DFT results

Task: estimate the rev-vdW-DF2 result for Be2F3I [Cm] (ε = +1.5% along [010], all other strain components zero).
Answer: E(ε) − E(0) 1.061 meV per atom and applied uniaxial stress (σ > 0 for tension) 1.545 GPa

Q: What does HSE06+D3(BJ) give for Ge3TeS3Se2 [P3m1] (remark: doubtful: it includes the strain energy of another functional's geometry)?
A: The heat of formation is -0.20 eV per atom.

Q: What does r2SCAN meta-GGA give for ZnGa7 [Fm-3m]?
A: The average atomic basin volume of zinc from Bader analysis is 15.7 Å^3 and the average atomic basin volume of gallium from Bader analysis is 17.6 Å^3.

Q: What does r2SCAN+U shifted to the HSE06 gap give for CoMnTeO6 [P42nm]?
A: The theoretical absorption threshold measured from the band-gap energy is 0.28 eV, the direct absorption onset at α = 10 μm⁻¹ is 2.06 eV, the direct-transition absorption coefficient α(589 nm) is 13 per μm and the η_max of an ideal 0.5 μm thick solar cell (direct transitions only) is 24.7 %.

Task: estimate the TASK result for wurtz-stannite Cu2CdSiS4.
Answer: theoretical max. energy gap near EF 2.146 eV and theoretical ε(lowest unoccupied) − ε(highest occupied) 2.146 eV
Experiment gives Cu2CdSiS4 (Pmn21) a band gap of 2.45 eV (orthorhombic).

Q: What does r2SCAN meta-GGA give for MgCN2 [P63/mmc]?
A: The heat of formation is -0.75 eV per atom.
Experiment gives MgCN2 (R-3m) a formation enthalpy of -61 kcal/mol, or -0.661 eV/atom (298 K).

Q: What does r2SCAN+rVV10 give for K2PS5 [P-1]?
A: The heat of formation is -0.85 eV per atom.

Task: estimate the r2SCAN+rVV10 result for Fe(C3H6O)2(SCN)2 [P-1].
Answer: average vibrational frequency of the nitrogen atoms 569 1/cm, average vibrational frequency of the hydrogen atoms 1596 1/cm, average vibrational frequency of the iron atoms 171 1/cm, average vibrational frequency of the carbon atoms 779 1/cm, average vibrational frequency of the oxygen atoms 484 1/cm and average vibrational frequency of the sulfur atoms 235 1/cm

Task: estimate the r2SCAN+U result for LiFePO4 [Pnma].
Answer: electric field gradient (EFG) Vzz at phosphorus nuclei -1.68 ×10²¹ V/m² and phosphorus electric field gradient (EFG) asymmetry parameter 0.59

Task: estimate the WC result for Na2TiN2 [P-3m1].
Answer: electronic density of states near the Fermi level (within about 0.2 eV) 0.246 states/eV per atom

Q: What does vdW-DF-cx give for a substitutional Sr impurity at the Bi site (6-fold site) in pilsenite (Bi4Te3) (1-in-16 replacement) (remark: doubtful: it includes the strain energy of another functional's geometry)?
A: The substitution energy E_sub is -2.59 eV.

Task: estimate the GGA-PBEsol result for Co2GeS4 [I-42m].
Answer: cell volume per atom 18.0 Å³/atom

Q: What does MACE-MPA-0 (machine-learned potential) give for PbMgSnTe3 [Imm2] (remark: without LO-TO splitting)?
A: The top zone-centre optical mode is 173 1/cm.

Task: estimate the r2SCAN + SOC result for holes in Mg3V2O8 [R-3m].
Answer: Seebeck coefficient S at T = 300 K and doping concentration 1e+18 cm⁻³ 766 uV/K, Seebeck coefficient S at T = 300 K and doping concentration 1e+19 cm⁻³ 568 uV/K, Seebeck coefficient S at T = 300 K and doping concentration 1e+20 cm⁻³ 370 uV/K and Seebeck coefficient S at T = 300 K and doping concentration 1e+21 cm⁻³ 174 uV/K

Q: What does DD-RSH-CAM give for a substitutional F impurity at the Te site in La2O2Te [I4/mmm]?
A: The charge-state transition level (+1/0) referenced to the VBM is 2.56 eV and the charge-state transition level (+1/0) under the CBM is 0.50 eV.

Task: estimate the HSE06 hybrid DFT result for the (001) surface of Bi2WO6 [C2/m] (ending in Bi over O, from the bulk band edges).
Answer: CBM depth below vacuum 2.89 eV

Task: estimate the r2SCAN+rVV10 with HSE06 band edges result for a substitutional N impurity at the Te site in CsAgHfTe3 [P21/m] (at (0.53, 0.25, 0.87), Wyckoff 2e, for the growth condition that minimizes the defect's E_f).
Answer: formation energy with the Fermi level at midgap 0.77 eV

Task: estimate the r2SCAN meta-GGA result for Y5PSe4 [I4/mmm].
Answer: Drude plasma frequency 4.52 eV, r.m.s. Fermi speed 6.79 ×10⁵ m/s, figure of merit ρ0λ 17.1 ×10⁻¹⁶ Ω m², lowest plasma frequency ωp 3.13 eV, maximum plasma energy ħω_p 5.08 eV and ρλ product along the best axis 13.9 ×10⁻¹⁶ Ω m²

Task: estimate the r2SCAN meta-GGA result for LaEu2Rh [Cmcm].
Answer: heat of formation -0.41 eV per atom

Task: estimate the r2SCAN meta-GGA result for Y2ScN3 [P-3m1].
Answer: VB1–VB2 splitting 0.01 eV

Q: What does r2SCAN meta-GGA give for the (001) surface of CaZrP [P4/nmm] (7.7 Å film)?
A: The electronic density of states near the Fermi level (within about 0.2 eV) is 0.252 states/eV per atom.

Task: estimate the rev-vdW-DF2 result for MnS6F2 [C2/m].
Answer: largest atomic spin magnetic moment 4.459 Bohr magnetons

Task: estimate the r2SCAN + SOC result for CsRbGeOS2 [C2/m].
Answer: valence-band spin splitting 0.00 meV, α (VB spin splitting) 0.00 eV Å, conduction band spin-splitting energy 0.00 meV and SOC-induced spin-splitting parameter α (conduction band) 0.00 eV Å

Task: estimate the r2SCAN with hybrid band edges result for amorphous Zr0.4Si0.6O2 in contact with GaAs (remark: a learned potential made the glass; this method failed its lab check).
Answer: conduction band offset (Zr0.4Si0.6O2 relative to GaAs) 2.834 eV and valence band offset (GaAs relative to Zr0.4Si0.6O2) 3.685 eV